DFT results

[r2SCAN meta-GGA] Sc₃Si [P4₂/n]: mass density = 3.14 g/cc
[r2SCAN meta-GGA] KCs₅AsI₃ [P2₁/m]: mass density = 3.54 g/cc, formation energy with respect to competing phases = 24 meV atom⁻¹, cohesive energy of the solid = 2.31 eV per atom
[r2SCAN meta-GGA] Au₄NiS₃ [C2/c]: mass density = 9.38 g/cc, formation energy with respect to competing phases = 38 meV atom⁻¹, cohesive energy of the solid = 3.57 eV per atom
[r2SCAN meta-GGA] Mn₄CN [Fdd2]: mass density = 6.587 g/cc, mean nearest-neighbour (NN) spacing = 1.947 Å, lattice constant a = 8.947 Å, cell parameter along the b axis = 9.637 Å, lattice constant c = 5.749 Å, average distance from N to its 6 nearest neighbors = 1.958 Å
[r²SCAN+rVV10] HfCa₂N₂ [P3̄m1]: mass density = 5.66 g/cc, formation energy with respect to competing phases = 85 meV atom⁻¹, cohesive energy of the solid = 5.57 eV per atom, electronic DOS g(EF) = 0.34 per eV per atom
[HSE06 hybrid DFT] MgSiAsP [P4̄], 2/2 superlattice: mass density = 2.993 g/cc, mean nearest-neighbour (NN) spacing = 2.361 Å, lattice constant a = 5.815 Å, lattice constant c = 10.39 Å, average distance from P to its 4 nearest neighbors = 2.406 Å, average distance from As to its 4 nearest neighbors = 2.474 Å
[r2SCAN meta-GGA] Sn₂Ti₅ZrO [Cm]: mass density = 6.431 g/cc, mean nearest-neighbour (NN) spacing = 2.306 Å, lattice constant a = 10.60 Å, cell parameter along the b axis = 5.895 Å, lattice constant c = 4.824 Å, angle between the a and c axes of the conventional cell = 90.13 °
[r2SCAN meta-GGA] BaAg4S3 [Cmcm]: mass density = 6.23 g/cc